Simulation summary

- CuRhTe4 (P2_1/c): r²SCAN0 unit cell volume 281.0 Å³, number of atoms in the cell 12
- Ba2BiNbO6 (P4/mmm): MACE-MPA-0 (machine-learned potential) unit cell volume (10 atoms) 163.8 Å³, volume per atom 16.38 Å³